DFT results

According to r2SCAN+rVV10 with HSE06 band edges, a film of vanadium(110) on lead fluoride (111) (fluorite structure) has a barrier height ΦBn of 2.19 eV.
According to r2SCAN+rVV10 with HSE06 band edges, a Co2FeAl(100) contact on calcium zirconate (010), lattice match 2 (remark: this method failed a lab check: a barrier's change between two metals on one substrate) has a barrier height ΦBn of 2.06 eV and a barrier height ΦBp of 3.57 eV.